Cu₂GeSTe₂ [Imm2, #44], +3% strain applied along the [001] axis
functional: r2SCAN+D3(BJ)-ATM+SOC
D(E) averaged from about 0.2 eV below to about 0.2 eV above EF: 0.230 states/eV per atom
energy relative to the unstrained structure: 2.352 meV atom⁻¹
axial stress under uniaxial loading (tensile positive): 1.087 GPa

MgRuAl [Amm2]
functional: vdW-DF-cx
D(E) averaged from about 0.2 eV below to about 0.2 eV above EF: 0.398 states/eV per atom